DFT results

crystal & symmetry & functional & result \\
\hline
NaLi$_2$ScP$_2$ & #164 & DFT-PBEsol & unit cell volume (6 atoms) 98.25 Å³; volume per atom 16.38 Å³ \\
PbSi5C6 & Pmm2 & WC & unit-cell volume 136.9 Å³; number of atoms in the cell 12 \\
CdI2-type PdTe$_2$ & - & vdW-DF-cx & unit cell volume (Z = 1) 74.52 Å³; volume per atom 24.84 Å³ \\
RbTlS & #160 & MACE-MPA-0 (machine-learned potential) & unit cell volume (hexagonal axes) 325.1 Å³; number of formula units Z 3 \\
PtAu$_2$Br$_6$ & #12 & r2SCAN+rVV10 & unit cell volume 520.7 Å³; number of atoms in the cell 18 \\
TlNi$_2$S$_3$ & #164 & DFT-PBE & volume of the unit cell 242.6 Å³; number of atoms in the cell 12; volume per atom 20.22 Å³ \\
PtPdSi2 & Pmn21 & PET-MAD-S 1.6 (machine-learned potential) & unit cell volume 119.2 Å³; number of formula units Z 2 \\
ScIrRhGa & #216 & DFT-PBEsol & conventional cell volume (Z = 4) 234.7 Å³ \\
LiPbBr$_3$ & #62 & r2SCAN+rVV10 & unit-cell volume 527.2 Å³; number of atoms in the cell 20 \\
RbKTl$_2$Au$_4$Te$_4$ & #12 & PET-MAD-S 1.6 (machine-learned potential) & volume of the unit cell 753.8 Å³; number of formula units Z 2 \\
NbAg$_4$ & #87 & HISS & cell volume (Z = 2) 174.3 Å³; volume per atom 17.43 Å³ \\
AuPd4 & Immm & DFT-PBEsol & cell volume V (10 atoms) 150.3 Å³ \\
TaNbCr$_4$C$_4$N$_2$ & #44 & MACE-MPA-0 (machine-learned potential) & cell volume V 221.7 Å³; number of formula units Z 2 \\
Ag2 Al1 Te4 Zn1 & Fmm2 & PET-OMat-S (machine-learned potential) & cell volume V (32 atoms) 990.3 Å³; volume per atom 30.95 Å³ \\
GdYMg2Au4 & P4/mmm & DFT-r2SCAN & conventional cell volume (8 atoms) 165.9 Å³ \\
Cs2PbHf2O6 & I4/mmm & DFT-r2SCAN & unit cell volume 406.8 Å³; number of atoms in the cell 22 \\
ordered WS$_{1.5}$Se$_{0.5}$ & #164 & PBE+D3(BJ) & cell volume V 216.2 Å³; number of atoms in the cell 12 \\
Co$_2$AsSb & #8 & DFT-PBEsol & conventional cell volume 352.4 Å³; number of formula units Z 6; volume per atom 14.68 Å³ \\
KHfO$_3$ & #12 & vdW-DF-cx & cell volume V 282.3 Å³; number of formula units Z 4 \\
Y4Cu3AgSn2 & Cm & SevenNet-0 (machine-learned potential) & cell volume V 440.7 Å³; number of formula units Z 2 \\
cubic Laves phase LuIr$_2$ & - & DFT-r2SCAN & cell volume V 415.7 Å³; number of formula units Z 8; volume per atom 17.32 Å³ \\
LiLaCoAl$_2$ & #123 & SevenNet-l3i5 (machine-learned potential) & unit cell volume 95.04 Å³; number of atoms in the cell 5 \\
VO & #59 & HSEsol & cell volume (4 atoms) 37.96 Å³ \\
MoPt2-type VPt$_2$ & - & DFT-PBEsol & unit cell volume 84.99 Å³; number of atoms in the cell 6; volume per atom 14.16 Å³ \\